Crystal	Space group	Method	Remark	Result
Mo₂₂W₃S₄₇	P31m	r2SCAN+rVV10	-	cell volume (Z = 1) 1288 Å³
In₃Ir₁₂TaB₂	Pn3̄m	r²SCAN	-	conventional cell volume 520.6 Å³; number of atoms in the cell 36
Al₂Ir₂RuSi	P4mm	GGA-PBEsol	-	unit cell volume (6 atoms) 78.30 Å³
SnCuLaH	P3̄m1	r²SCAN	-	unit cell volume (Z = 2) 152.6 Å³
GaHfP2F	Amm2	PET-MAD-S 1.6+D3(BJ) (machine-learned potential)	-	conventional cell volume 185.0 Å³; number of formula units Z 2
Si₃Ge₂Sn	I4̄m2	DFT-LDA	-	unit-cell volume (12 atoms) 274.1 Å³
InCuTi	P6₃/mmc	vdW-DF-C09	-	cell volume (Z = 2) 97.61 Å³; volume per atom 16.27 Å³
Zn₂Rb₂H₄ClF	I4/mmm	SG4	-	volume of the unit cell 302.3 Å³; number of atoms in the cell 20
Ag₇Sb	Fm3̄m	r²SCAN	-	unit cell volume (32 atoms) 586.2 Å³; volume per atom 18.32 Å³
RbN₃	Cmcm	r2SCAN+rVV10	-	unit cell volume (Z = 4) 283.0 Å³; volume per atom 17.69 Å³
WNb2Al9	Fmmm	WC	-	volume of the conventional unit cell 740.5 Å³; number of atoms in the cell 48
ordered Al₀.₆Ga₀.₄P	Imm2	r²SCAN	-	unit cell volume (20 atoms) 407.9 Å³
Cr₂Mo₃VW₂	I4mm	MACE-MPA-0 (machine-learned potential)	-	cell volume V (16 atoms) 233.2 Å³
ordered KTa₀.₅Nb₀.₅O₃	P4mm	r²SCAN	-	unit cell volume (10 atoms) 128.5 Å³
NpB₁₂	Fm3̄m	r²SCAN	-	unit cell volume (Z = 4) 419.1 Å³
SrIrCuZn	R3m	PBEsol+U	-	unit cell volume (hexagonal axes) 250.0 Å³; number of atoms in the cell 12
SiPb	I4̄m2	CHGNet 0.3.0 (machine-learned potential)	doubtful: it relaxed to a cell whose proportions differ from the given one's by over 8%	unit cell volume (4 atoms) 104.8 Å³; volume per atom 26.21 Å³
CsGeCl₃	R3m	PBEsol+D3	doubtful: this method may have relaxed the cell to another structure than the given one	cell volume (hexagonal axes, 15 atoms) 427.5 Å³
layered hexagonal AlN	-	MACE-MPA-0 (machine-learned potential)	-	conventional cell volume 39.53 Å³; number of atoms in the cell 4
NbP₂	C2/m	MS0	-	unit cell volume (12 atoms) 191.5 Å³
diamond-cubic Ge	-	GGA-PBEsol	-	volume of the conventional unit cell (8 atoms) 183.9 Å³
CrTi₂Zr₂N₅	Immm	SevenNet-0 (machine-learned potential)	-	volume of the conventional unit cell (20 atoms) 213.9 Å³
NiIr5	P-6m2	r2SCAN+rVV10	-	conventional cell volume 81.65 Å³; number of atoms in the cell 6
Fe₃Y₄O₁₂	C2	r2SCAN+U	-	cell volume V 456.8 Å³; number of formula units Z 2